[r2SCAN+rVV10] Al(SeH)Se in Pm: mean atomic volume = 21.9 Å³ per atom